When RbAgYBr5 (space group C2/c) is calculated with HSE, the calculated min. direct gap is 4.25 eV and the calculated fundamental gap including spin–orbit effects is 4.21 eV.